We ran DFT-r2SCAN on bismuth scandate (BiScO3) in R-3 and found that its total spin moment is 0.00 μB/formula unit.

When MnGe2Se4 in Pnma is calculated with DFT-r2SCAN, the total spin moment is 0.00 μB/formula unit.

We ran DFT (LDA) on Cs2TlVF6 in Fm-3m and found that its total spin moment is 2.0 μB/formula unit.

We ran RPBE on SrCaTiMnO6 in Pmmm (remark: another spin order may be lower) and found that its total spin moment is 3.0 μB/formula unit.

We ran optB88-vdW on RuPd2O6 in P-31m (remark: another spin order may be lower) and found that its total spin moment is 1.88 μB/formula unit.

When ScNiGa in C2/m is calculated with DFT-r2SCAN, the total spin moment is 0.00 μB/formula unit.

We ran DFT-r2SCAN on Gd4TiO4Se4 in C2/m and found that its total spin moment is 0.00 μB/formula unit.

When In3AlAs2P2 in Pmc21 is calculated with r2SCAN+rVV10, the total spin moment is 0.00 μB/formula unit.

When C14H12CoN2O10 in P-1 is calculated with r2SCAN+rVV10, the total spin moment is 3.00 μB/formula unit.

We ran DFT-r2SCAN on CoRuAs2 in Pmn2_1 (remark: the magnetic order is undecided) and found that its total spin moment is 0.00 μB/formula unit.

We ran DFT-HSE06 on Hg2SiTe4 in I-4 and found that its total spin moment is 0.00 μB/formula unit.

When CaFe3Ti4O12 in Im-3 is calculated with DFT-PBE, the total spin moment is 0.00 μB/formula unit.

We ran DFT-r2SCAN on HgNb2O6 in Pbcn and found that its total spin moment is 0.00 μB/formula unit.

When AlSi3As4 in P4_332 is calculated with DFT-HSE06, the total spin moment is 0.00 μB/formula unit.

When TiCoZn2 in I4/mmm is calculated with DFT-r2SCAN, the total spin moment is 0.00 μB/formula unit.

We ran WC on HfMnGaC in P-6m2 (remark: another spin order may be lower) and found that its total spin moment is 1.19 μB/formula unit.

We ran r2SCAN+rVV10 on GaVO2(OH)2 in C2/m and found that its total spin moment is 0.00 μB/formula unit.

We ran DFT-PBEsol on VCo in Pm-3m and found that its total spin moment is 1.85 μB/formula unit.

When ScHf3 in P6_3/mmc is calculated with DFT-r2SCAN, the total spin moment is 0.00 μB/formula unit.

We ran DFT-r2SCAN on LaCo2Ge2 in I4/mmm and found that its total spin moment is 0.00 μB/formula unit.

We ran r2SCAN+rVV10 on Ba4GaBr3 in P2/c and found that its total spin moment is 0.34 μB/formula unit.

When barium ferrate (BaFeO4) in I4_1/amd is calculated with r2SCAN+U, the total spin moment is 0.00 μB/formula unit.

When TiVO4 in Pnc2 is calculated with DFT-PBE, the total spin moment is 1.00 μB/formula unit.

We ran r2SCAN+rVV10 on CaNiH3 in Pm-3m and found that its total spin moment is 0.00 μB/formula unit.